Simulation summary

At the r²SCAN level, NdMn2Si2 (space group I4/mmm) shows a largest spin moment within a sphere without 4f moments of 3.42 μB.

At the r²SCAN level, Cu2RuY8 (space group C2/m) shows a states at the Fermi level of 0.64 per eV per atom.

According to r²SCAN, CaSrSb (space group I4/mmm) has a Frohlich binding (hole) of 20 meV and a Frohlich binding (electron) of 9 meV.

At the r2SCAN+rVV10 level, Im-3m Li(110) on Im-3m Ta(110) shows a work of separation of 2.02 J/m², a shortest distance across of 2.84 Å and a contact potential of -1.74 eV.